Calculated properties

Mg2Sn9O13 (space group #12) was studied in r²SCAN, for the best-conducting or the mean polarisation, where its photon energy for an interband contribution of 1 to the imaginary permittivity (light polarized along the best-conducting direction or polarization-averaged) equals 1.25 eV.